With r2SCAN+rVV10 with HSE06 band edges, we obtain for GeTe(11-20) (R3m) with a ScS(100) (Fm-3m) overlayer (remark: this method failed a lab check: a barrier's change between two metals on one substrate) a barrier height Φ<sub>Bn</sub> of 0.495 eV. With r2SCAN+rVV10 with HSE06 band edges, we obtain for R32 Ni3Se2(10-11) on Fm-3m Ar(100) (remark: this method failed a lab check: a barrier's change between two metals on one substrate) a barrier height Φ<sub>Bn</sub> of 3.87 eV and a barrier height Φ<sub>Bp</sub> of 6.54 eV.